{"compound": "Pt2TiO6", "space_group": "No. 136", "system": "temperature: 300, mass of: Pt, mass: 47.9", "method": "Boltzmann equation in the hybrid HSE06, with Pt's mass set to 47.9", "mean lattice thermal conductivity at 300 K by the Boltzmann equation in HSE06, with one element's mass changed [W/(m K)]": 36.19, "lattice thermal conductivity in its best direction at 300 K by the Boltzmann equation in HSE06, with one element's mass changed [W/(m K)]": 40.42, "lattice thermal conductivity in its worst direction at 300 K by the Boltzmann equation in HSE06, with one element's mass changed [W/(m K)]": 34.08, "ratio of the best direction's lattice thermal conductivity to the worst's at 300 K by the Boltzmann equation in HSE06, with one element's mass changed": 1.19, "mean lattice thermal conductivity with one isotope of each element at 300 K by the Boltzmann equation in HSE06, with one element's mass changed [W/(m K)]": 36.75, "mean width of the phonons, as a share of their frequency, at 300 K by the Boltzmann equation in HSE06, with one element's mass changed [%]": 0.67}
{"compound": "Mg2ZnO3", "space_group": "No. 71", "system": "temperature: 300, mass of: Zn, mass: 24.3", "method": "Boltzmann equation in the hybrid HSE06, with Zn's mass set to 24.3", "mean lattice thermal conductivity at 300 K by the Boltzmann equation in HSE06, with one element's mass changed [W/(m K)]": 28.80, "lattice thermal conductivity in its best direction at 300 K by the Boltzmann equation in HSE06, with one element's mass changed [W/(m K)]": 31.35, "lattice thermal conductivity in its worst direction at 300 K by the Boltzmann equation in HSE06, with one element's mass changed [W/(m K)]": 26.77, "ratio of the best direction's lattice thermal conductivity to the worst's at 300 K by the Boltzmann equation in HSE06, with one element's mass changed": 1.17, "mean lattice thermal conductivity with one isotope of each element at 300 K by the Boltzmann equation in HSE06, with one element's mass changed [W/(m K)]": 30.05, "mean width of the phonons, as a share of their frequency, at 300 K by the Boltzmann equation in HSE06, with one element's mass changed [%]": 1.34}